| Crystal | Space group | Method | Remark | Piezoelectric strain constant d14 [pC/N] |
|---|---|---|---|---|
| cubic Na3AsS3 | P213 | r2SCAN | signs depend on the cell's orientation | 6.2 |